First-principles data

crystal  case  functional  remark  result
CoSi2(001)/Si(001) interface, sevenfold-coordinated structure, with Mo substituted for Co  at a coverage of 1.69 × 10¹⁴ atoms cm⁻²  r²SCAN  another sort of site lies lower; the contact is strongly strained; a lone dopant may differ; an idealized interface; this method failed its lab check  bulk-to-interface segregation energy ΔE_seg (CoSi2 bulk reference) -0.88 eV
Te substituting for Si at the sevenfold-coordinated CoSi2(001)/Si(001) interface  at a coverage of 1.69 × 10¹⁴ atoms cm⁻²  r²SCAN  the contact is strongly strained; a lone dopant may differ; an idealized interface; this method failed its lab check  interface segregation energy E_seg with respect to bulk Si -1.08 eV; bulk-to-interface segregation energy ΔE_seg (CoSi2 bulk reference) -1.16 eV
interfacial As occupying an Ge-or-Si site in the C49-TiSi2(010)/Si0.5Ge0.5(001) contact  at a coverage of 0.81 × 10¹⁴ atoms cm⁻²  r²SCAN  the reference site may not be converged; an idealized interface; this method failed its lab check  bulk-to-interface segregation energy ΔE_seg (Si0.5Ge0.5 bulk reference) -1.46 eV; segregation energy from bulk C49-TiSi2 -1.40 eV
CoSi2(001)/Si(001) contact with a half-monolayer Co interface layer and Pt dopant on the interfacial Co site  at a coverage of 1.69 × 10¹⁴ atoms cm⁻²  r²SCAN  the contact is strongly strained; an idealized interface; this method failed its lab check  bulk-to-interface segregation energy ΔE_seg (CoSi2 bulk reference) -0.17 eV